First-principles data

DFT (r2SCAN) predicts that CaAuSb in P6$_{3}$/mmc, no. 194 has an E above hull of 6 meV per atom, an atomization energy per atom of 3.60 eV per atom, a N(E$_{F}$) of 0.04 per eV per atom, a bare linear specific-heat coefficient γ$_{b}$ of 0.24 mJ/(mol K²), a density of 7.75 g/cm³ and a heat of formation with spin-orbit effects included of -0.923 eV per atom. DFT (r2SCAN) predicts that BaMoFeP$_{2}$ in I-4m2, no. 119 has an E above hull of 7 meV per atom, an atomization energy per atom of 4.62 eV per atom, a N(E$_{F}$) of 0.37 per eV per atom, a bare linear specific-heat coefficient γ$_{b}$ of 4.35 mJ/(mol K²) and a density of 5.81 g/cm³. PBEsol+DMFT predicts that Mn$_{6}$N in P-31m, no. 162 ((0001) biaxial strain, ε = -1.6%) has a linear specific heat coefficient γ of 27.489 mJ/(mol K²). DFT (r2SCAN) predicts that Sc2Pt9Ga in P4/mmm has an E above hull of 2 meV per atom, an atomization energy per atom of 6.07 eV per atom, a N(E$_{F}$) of 0.67 per eV per atom, a bare linear specific-heat coefficient γ$_{b}$ of 19.1 mJ/(mol K²), a density of 17.13 g/cm³ and a heat of formation with spin-orbit effects included of -0.872 eV per atom. PBEsol+DMFT gives Fe$_{3}$In$_{2}$B$_{2}$ in Cmmm, no. 65 a linear specific heat coefficient γ of 50.750 mJ/(mol K²). PBEsol+DMFT gives Pt$_{2}$Pd$_{2}$Ni$_{5}$(001) surface in C2/m, no. 12 (thickness t = 11.0 Å) a linear specific heat coefficient γ of 126.99 mJ/(mol K²). DFT (r2SCAN) predicts that SrPtGe3 in I4mm has a C$_{v}$(50 K) of 48.0 J/(mol K), a C$_{v}$(100 K) of 91.5 J/(mol K), a C$_{v}$(200 K) of 114.5 J/(mol K), a C$_{v}$(298 K) of 120.0 J/(mol K), a C$_{v}$(600 K) of 123.5 J/(mol K) and a C$_{v}$(1000 K) of 124.5 J/(mol K). PBEsol+DMFT gives Ti$_{2}$Fe$_{2}$Ir$_{2}$SnAl in P-4m2, no. 115 (under uniaxial strain of -2% in the [110] direction) a linear specific heat coefficient γ of 25.040 mJ/(mol K²). PBEsol+DMFT predicts that Fe$_{4}$CoAl$_{5}$ in P4/mmm, no. 123 has a linear specific heat coefficient γ of 47.18 mJ/(mol K²). PBEsol+DMFT at 600 K with a fixed double counting gives Sc$_{5}$Ni$_{2}$Bi in I4/mcm, no. 140 a smaller of the magnetic-ion shares of the valence and conduction band edge states in DMFT, taken as 0 when no gap exists or a wide band sets it of 0.00 % and an electronic heat capacity coefficient by DMFT of 28.32 mJ/(mol K²). DFT (r2SCAN) gives Au2ZnGa2 in P63/mmc an E above hull of 37 meV per atom, an atomization energy per atom of 2.99 eV per atom, a N(E$_{F}$) of 0.32 per eV per atom, a bare linear specific-heat coefficient γ$_{b}$ of 3.80 mJ/(mol K²), a density of 10.71 g/cm³ and a heat of formation with spin-orbit effects included of -0.215 eV per atom. PBEsol+DMFT predicts that Fe$_{2}$BC in P-6m2, no. 187 has a linear specific heat coefficient γ of 9.292 mJ/(mol K²).